Calculated properties

formula; space group; method; remark; result
rhombohedral barium titanium oxide; R3m, rhombohedral; DFT (r2SCAN); signs depend on the cell's orientation; "ionic part of the EO coefficient r33 -21.2 pm/V; ionic part of the EO coefficient r51 -16.9 pm/V; ionic part of the EO coefficient r13 -9.74 pm/V; ionic part of the EO coefficient r22 3.10 pm/V"
tetragonal AgScCr2O8; I-4m2, tetragonal; DFT (r2SCAN); signs depend on the cell's orientation; "ionic part of the EO coefficient r13 7.30 pm/V; ionic part of the EO coefficient r51 1.72 pm/V"
orthorhombic Ba2CaBi2; Cmc2_1, orthorhombic; r2SCAN and r2SCAN+rVV10; signs depend on the cell's orientation; "ionic part of the EO coefficient r23 2.38 pm/V; ionic part of the EO coefficient r42 1.45 pm/V; ionic part of the EO coefficient r33 -1.24 pm/V; ionic part of the EO coefficient r13 1.27 pm/V; ionic part of the EO coefficient r51 0.27 pm/V"
BaGaAsO; P63mc; DFT (r2SCAN); signs depend on the cell's orientation; "ionic part of the EO coefficient r33 1.26 pm/V; ionic part of the EO coefficient r51 0.73 pm/V; ionic part of the EO coefficient r13 -0.18 pm/V"
monoclinic Nb2O2(Se2O5)(SeO3)2; Pc, monoclinic; DFT (r2SCAN); signs depend on the cell's orientation; "ionic part of the EO coefficient r21 1.72 pm/V; ionic part of the EO coefficient r42 1.29 pm/V; ionic part of the EO coefficient r33 0.87 pm/V; ionic part of the EO coefficient r23 0.55 pm/V; ionic part of the EO coefficient r62 -0.60 pm/V; ionic part of the EO coefficient r53 -0.28 pm/V"
orthorhombic NH4LiBeF4; Pna2_1, orthorhombic; DFT (r2SCAN); signs depend on the cell's orientation; "ionic part of the EO coefficient r42 1.56 pm/V; ionic part of the EO coefficient r23 0.75 pm/V; ionic part of the EO coefficient r13 -0.58 pm/V; ionic part of the EO coefficient r33 0.01 pm/V; ionic part of the EO coefficient r51 0.00 pm/V"
Cu3TaTe3S; R3m; r2SCAN and r2SCAN+rVV10; signs depend on the cell's orientation; "ionic part of the EO coefficient r22 0.23 pm/V; ionic part of the EO coefficient r33 -0.25 pm/V; ionic part of the EO coefficient r51 0.02 pm/V; ionic part of the EO coefficient r13 0.35 pm/V"